Crystal; Space group; Functional; Result
rhombohedral HgInAsS; #160; SOGGA; "unit cell volume (hexagonal axes) 319.5 Å³; number of atoms in the cell 12"
trigonal ordered Ga₀.₅Al₀.₅P; #156; DFT (PBEsol); unit cell volume (8 atoms) 162.3 Å³